C40 tantalum digermanide by GGA-PBEsol => unit cell volume 142.7 Å³, number of formula units Z 3, volume per atom 15.85 Å³
trigonal Ac6CdSi2S14 [P3] by r2SCAN+rVV10 => unit cell volume 581.2 Å³, number of atoms in the cell 23
trigonal B3InN2As2 [P3m1] by PET-OMAD-S (machine-learned potential) => unit cell volume (8 atoms) 98.30 Å³, volume per atom 12.29 Å³
monoclinic intermetallic Zr6FeZn [C2/m] by r²SCAN => unit cell volume 325.8 Å³, number of atoms in the cell 16, volume per atom 20.36 Å³
Hf3Cr5 [Cmmm] by GGA-PBEsol (remark: doubtful) => unit cell volume 240.5 Å³, number of atoms in the cell 16
tetragonal PtCdSeTe [P4/mmm] by GGA-PBEsol => unit cell volume 86.65 Å³, number of atoms in the cell 4
hexagonal hafnium mononitride [P6_3/mmc] by optB86b-vdW => unit cell volume 47.87 Å³, number of atoms in the cell 4
tetragonal ruthenium iridium germanide RuIrGe2 [P4/mmm] by r2SCAN-L => unit cell volume (4 atoms) 57.53 Å³
Sn5C3Ge2 [R3m] by PET-OMat-S (machine-learned potential) => unit cell volume (hexagonal axes) 641.3 Å³, number of formula units Z 3
α-Al2O3 [R-3c] by vdW-DF3-opt2 => unit cell volume (hexagonal axes, Z = 6) 258.9 Å³
trigonal dihafnium sulfide [P-3m1] by optPBE-vdW => unit cell volume 58.86 Å³, number of atoms in the cell 3
orthorhombic intermetallic LaCoPt [Imma] by PET-OMat-S (machine-learned potential) => unit cell volume (Z = 4) 254.8 Å³
LaAl4 [I4/mmm] by LDA => unit cell volume (Z = 2) 202.9 Å³
monoclinic intermetallic Cs3MgInSn3 [P2_1/m] by r²SCAN => unit cell volume (16 atoms) 746.9 Å³, volume per atom 46.68 Å³
triclinic CaI3(SCN) [P-1] by r2SCAN+rVV10 => unit cell volume 443.1 Å³, number of atoms in the cell 14
WN [F-43m] by r2SCAN+SOC => unit cell volume (Z = 4) 99.78 Å³
cristobalite-type phosphorus oxynitride [I2_12_12_1] by r2SCAN+rVV10 => unit cell volume (12 atoms) 145.8 Å³, volume per atom 12.15 Å³
monoclinic sodium lithium bismuth oxide Na2LiBiO4 [P2/c] by r²SCAN => unit cell volume (Z = 2) 191.4 Å³
rhombohedral intermetallic Y2Co15Ni2 [R-3m] by r²SCAN => unit cell volume (hexagonal axes, 57 atoms) 717.1 Å³
orthorhombic niobium tungsten molybdenum silicide NbWMoSi6 [Fmm2] by HSE => unit cell volume (36 atoms) 492.4 Å³
cubic SrTiO3 [Pm-3m] by GGA-PBEsol => unit cell volume (Z = 1) 59.13 Å³
trigonal AlBN2 [P3m1] by PET-MAD-S 1.6 (machine-learned potential) => unit cell volume 32.82 Å³, number of atoms in the cell 4
monoclinic Ac2SnTe4Se3 [P2_1/m] by r2SCAN+rVV10 => unit cell volume 1231 Å³, number of atoms in the cell 40
orthorhombic platinum palladium silicide PtPdSi [Amm2] by GGA-PBEsol => unit cell volume (Z = 6) 254.6 Å³, volume per atom 14.14 Å³